Computed values

We ran r2SCAN on orthorhombic CrHfNb [Imma] and found that its electrons per atom (filled shells, Hf 5d) is 2.9, its band centre from the Fermi level (filled shells, Hf 5d) is -1.41 eV, its electrons per atom (filled shells, Nb 4d) is 4.5, its band centre from the Fermi level (filled shells, Nb 4d) is -1.77 eV, its electrons per atom (filled shells, Cr 3d) is 5.0 and its band centre from the Fermi level (filled shells, Cr 3d) is -1.81 eV.

When tetragonal B4GdRu4 [I4_1/acd] is calculated with r2SCAN, the electrons per atom (filled shells, B 2p) is 2.4 and the band centre from the Fermi level (filled shells, B 2p) is -4.18 eV.

When monoclinic Ga6MgZn5 [P2/m] is calculated with r2SCAN, the electrons per atom (filled shells, Zn 3d) is 10, the band centre from the Fermi level (filled shells, Zn 3d) is -7.84 eV, the electrons per atom (filled shells, Ga 4s) is 1.4, the band centre from the Fermi level (filled shells, Ga 4s) is -6.13 eV, the electrons per atom (filled shells, Ga 4p) is 2.6 and the band centre from the Fermi level (filled shells, Ga 4p) is -4.14 eV.

We ran r2SCAN on tetragonal BaInRuZn2 [P4/mmm] and found that its electrons per atom (filled shells, In 5s) is 1.5, its band centre from the Fermi level (filled shells, In 5s) is -5.30 eV, its electrons per atom (filled shells, In 5p) is 2.6 and its band centre from the Fermi level (filled shells, In 5p) is -2.00 eV.

We ran r2SCAN+U on monoclinic Cs5NpO5 [C2/m] and found that its electrons per atom (filled shells, O 2p) is 4.8 and its band centre from the Fermi level (filled shells, O 2p) is -3.64 eV.

When monoclinic RbMnCmWO6 [P2_1] is calculated with r2SCAN+U, the electrons per atom (filled shells, Rb 4p) is 6.0, the band centre from the valence band top (filled shells, Rb 4p) is -10.46 eV, the electrons per atom (filled shells, Mn 3d) is 5.2, the band centre from the valence band top (filled shells, Mn 3d) is -2.81 eV, the electrons per atom (filled shells, Cm 6d) is 1.2 and the band centre from the valence band top (filled shells, Cm 6d) is -4.12 eV.

When triclinic C3H5N5O6 [P-1] is calculated with r2SCAN+rVV10, the electrons per atom (filled shells, C 2p) is 2.3, the band centre from the valence band top (filled shells, C 2p) is -5.48 eV, the electrons per atom (filled shells, H 1s) is 0.5, the band centre from the valence band top (filled shells, H 1s) is -7.40 eV, the electrons per atom (filled shells, O 2p) is 4.4 and the band centre from the valence band top (filled shells, O 2p) is -3.56 eV.

When KAg2NbBr8 [P-1] is calculated with r2SCAN+rVV10, the electrons per atom (filled shells, K 3p) is 6.0, the band centre from the valence band top (filled shells, K 3p) is -12.95 eV, the electrons per atom (filled shells, Ag 4d) is 9.9, the band centre from the valence band top (filled shells, Ag 4d) is -2.54 eV, the electrons per atom (filled shells, Nb 4d) is 3.6 and the electrons per atom (filled shells, Br 4p) is 5.4.

When cubic CoMnPtZn [F-43m] is calculated with r2SCAN, the electrons per atom (filled shells, Zn 3d) is 10 and the band centre from the Fermi level (filled shells, Zn 3d) is -7.37 eV.

When monoclinic Ge4Ni3Rh [Pm] is calculated with r2SCAN, the electrons per atom (filled shells, Ge 4p) is 2.8 and the band centre from the Fermi level (filled shells, Ge 4p) is -4.00 eV.

We ran r2SCAN on orthorhombic IrNiRhV [Pmmm] and found that its electrons per atom (filled shells, V 3d) is 3.8, its band centre from the Fermi level (filled shells, V 3d) is -2.83 eV, its electrons per atom (filled shells, Ni 3d) is 8.7, its band centre from the Fermi level (filled shells, Ni 3d) is -2.30 eV, its electrons per atom (filled shells, Rh 4d) is 8.3 and its band centre from the Fermi level (filled shells, Rh 4d) is -3.40 eV.

When monoclinic C10H12BrNO3S [P2_1] is calculated with r2SCAN+rVV10, the electrons per atom (filled shells, N 2p) is 3.5, the band centre from the valence band top (filled shells, N 2p) is -4.22 eV, the electrons per atom (filled shells, S 3p) is 1.5, the band centre from the valence band top (filled shells, S 3p) is -7.17 eV, the electrons per atom (filled shells, Br 4p) is 5.0 and the band centre from the valence band top (filled shells, Br 4p) is -2.30 eV.

We ran r2SCAN on rhombohedral PtRh2Sc4Sn [R-3m] and found that its electrons per atom (filled shells, Sc 3d) is 1.8, its band centre from the Fermi level (filled shells, Sc 3d) is -2.59 eV, its electrons per atom (filled shells, Rh 4d) is 8.5, its band centre from the Fermi level (filled shells, Rh 4d) is -2.51 eV, its electrons per atom (filled shells, Pt 5d) is 9.0 and its band centre from the Fermi level (filled shells, Pt 5d) is -4.08 eV.

We ran r2SCAN on NiCu2 [Pnma] and found that its electrons per atom (filled shells, Ni 3d) is 9.0, its band centre from the Fermi level (filled shells, Ni 3d) is -1.35 eV, its electrons per atom (filled shells, Cu 3d) is 9.8 and its band centre from the Fermi level (filled shells, Cu 3d) is -2.89 eV.

When YNiSi2 [R-3m] is calculated with r2SCAN, the electrons per atom (filled shells, Y 4d) is 2.3, the band centre from the Fermi level (filled shells, Y 4d) is -2.71 eV, the electrons per atom (filled shells, Ni 3d) is 8.9, the band centre from the Fermi level (filled shells, Ni 3d) is -2.91 eV, the electrons per atom (filled shells, Si 3p) is 3.0 and the band centre from the Fermi level (filled shells, Si 3p) is -4.15 eV.

When Ra3P6O6N8 [P-3] is calculated with r2SCAN, the electrons per atom (filled shells, P 3p) is 1.4, the band centre from the valence band top (filled shells, P 3p) is -6.72 eV, the electrons per atom (filled shells, O 2p) is 5.1, the band centre from the valence band top (filled shells, O 2p) is -3.63 eV, the electrons per atom (filled shells, N 2p) is 4.5 and the band centre from the valence band top (filled shells, N 2p) is -3.67 eV.

We ran r2SCAN on tetragonal FrGa9K2 [I-4m2] and found that its electrons per atom (filled shells, K 3p) is 6.0, its band centre from the valence band top (filled shells, K 3p) is -15.73 eV, its electrons per atom (filled shells, Ga 4s) is 1.1, its band centre from the valence band top (filled shells, Ga 4s) is -6.29 eV, its electrons per atom (filled shells, Ga 4p) is 2.2 and its band centre from the valence band top (filled shells, Ga 4p) is -3.14 eV.

We ran r2SCAN+U+rVV10 on trigonal CrCsI6V [P312] and found that its electrons per atom (filled shells, Cs 5p) is 6.0, its band centre from the valence band top (filled shells, Cs 5p) is -8.35 eV, its electrons per atom (filled shells, Cr 3d) is 4.7, its band centre from the valence band top (filled shells, Cr 3d) is -2.83 eV, its electrons per atom (filled shells, V 3d) is 3.7 and its band centre from the valence band top (filled shells, V 3d) is -0.80 eV.

When monoclinic Ca8CuPd2 [Cm] is calculated with r2SCAN, the electrons per atom (filled shells, Pd 4d) is 9.7, the band centre from the Fermi level (filled shells, Pd 4d) is -3.04 eV, the electrons per atom (filled shells, Cu 3d) is 9.9 and the band centre from the Fermi level (filled shells, Cu 3d) is -2.87 eV.

We ran r2SCAN on trigonal PdSr2Zn6 [P-3m1] and found that its electrons per atom (filled shells, Pd 4d) is 9.6, its band centre from the Fermi level (filled shells, Pd 4d) is -2.98 eV, its electrons per atom (filled shells, Zn 3d) is 10 and its band centre from the Fermi level (filled shells, Zn 3d) is -7.43 eV.

We ran r2SCAN+U on trigonal AcCoO6Rh [P312] and found that its electrons per atom (filled shells, Ac 5f) is 0.4, its band centre from the valence band top (filled shells, Ac 5f) is -2.83 eV, its electrons per atom (filled shells, O 2p) is 4.7 and its band centre from the valence band top (filled shells, O 2p) is -3.05 eV.

We ran r2SCAN on cubic AgAuMg3 [Pm-3m] and found that its electrons per atom (filled shells, Ag 4d) is 9.9, its band centre from the Fermi level (filled shells, Ag 4d) is -5.30 eV, its electrons per atom (filled shells, Au 5d) is 9.8 and its band centre from the Fermi level (filled shells, Au 5d) is -5.20 eV.

We ran r2SCAN+rVV10 on orthorhombic CdCsDySe3 [Cmcm] and found that its electrons per atom (filled shells, Cs 5p) is 6.0, its band centre from the valence band top (filled shells, Cs 5p) is -7.93 eV, its electrons per atom (filled shells, Dy 5d) is 1.9, its electrons per atom (filled shells, Cd 4d) is 10, its band centre from the valence band top (filled shells, Cd 4d) is -8.07 eV and its electrons per atom (filled shells, Se 4p) is 4.9.

We ran r2SCAN on ScMgNiZn [F-43m] and found that its electrons per atom (filled shells, Sc 3d) is 2.3, its band centre from the Fermi level (filled shells, Sc 3d) is -1.75 eV, its electrons per atom (filled shells, Ni 3d) is 9.0, its band centre from the Fermi level (filled shells, Ni 3d) is -1.64 eV, its electrons per atom (filled shells, Zn 3d) is 9.9 and its band centre from the Fermi level (filled shells, Zn 3d) is -7.48 eV.

When Sr3AlSn2 [Pnma] is calculated with r2SCAN, the electrons per atom (filled shells, Al 3p) is 2.5, the band centre from the Fermi level (filled shells, Al 3p) is -2.68 eV, the electrons per atom (filled shells, Sn 5s) is 1.6, the band centre from the Fermi level (filled shells, Sn 5s) is -7.13 eV, the electrons per atom (filled shells, Sn 5p) is 3.9 and the band centre from the Fermi level (filled shells, Sn 5p) is -1.67 eV.

We ran r2SCAN+rVV10 on rhombohedral Ce3K4PuS8 [R-3m] and found that its electrons per atom (filled shells, K 3p) is 6.0, its band centre from the valence band top (filled shells, K 3p) is -14.52 eV, its electrons per atom (filled shells, Ce 5d) is 1.7, its electrons per atom (filled shells, Ce 4f) is 1.2, its band centre from the valence band top (filled shells, Ce 4f) is -0.31 eV and its electrons per atom (filled shells, Pu 6d) is 2.0.

We ran r2SCAN on rhombohedral B2Fe7La3 [R-3m] and found that its electrons per atom (filled shells, La 5d) is 2.6, its band centre from the Fermi level (filled shells, La 5d) is -2.25 eV, its electrons per atom (filled shells, La 4f) is 0.2, its band centre from the Fermi level (filled shells, La 4f) is -1.62 eV, its electrons per atom (filled shells, Fe 3d) is 6.7 and its band centre from the Fermi level (filled shells, Fe 3d) is -2.54 eV.

We ran r2SCAN+rVV10 on C15H9NO4 [P-1] and found that its electrons per atom (filled shells, C 2p) is 2.7, its band centre from the valence band top (filled shells, C 2p) is -5.02 eV, its electrons per atom (filled shells, H 1s) is 0.7, its band centre from the valence band top (filled shells, H 1s) is -5.94 eV, its electrons per atom (filled shells, O 2p) is 4.4 and its band centre from the valence band top (filled shells, O 2p) is -4.13 eV.

We ran r2SCAN on trigonal GaO6TeTl [P-31c] and found that its electrons per atom (filled shells, O 2p) is 4.9 and its band centre from the valence band top (filled shells, O 2p) is -2.20 eV.

When Tl2HfW3O12 [R-3m] is calculated with r2SCAN, the electrons per atom (filled shells, Tl 6s) is 1.9, the band centre from the valence band top (filled shells, Tl 6s) is -2.68 eV, the electrons per atom (filled shells, Tl 6p) is 0.4, the band centre from the valence band top (filled shells, Tl 6p) is -2.30 eV, the electrons per atom (filled shells, Hf 5d) is 1.7 and the band centre from the valence band top (filled shells, Hf 5d) is -2.84 eV.

When monoclinic AsSnTe3Tl [P2_1/m] is calculated with r2SCAN+rVV10, the electrons per atom (filled shells, Tl 6s) is 1.9, the band centre from the Fermi level (filled shells, Tl 6s) is -5.37 eV, the electrons per atom (filled shells, Tl 6p) is 1.2, the band centre from the Fermi level (filled shells, Tl 6p) is -4.40 eV, the electrons per atom (filled shells, Sn 5s) is 1.8 and the band centre from the Fermi level (filled shells, Sn 5s) is -6.21 eV.

We ran r2SCAN on hexagonal In4Ni2Sc3 [P-6] and found that its electrons per atom (filled shells, In 5p) is 2.4 and its band centre from the Fermi level (filled shells, In 5p) is -2.96 eV.